Calculated properties

Calculations on V₆CO₂ (space group P3̄1m, No. 162) with HSE06 yield a calculated E_g of 0.00 eV.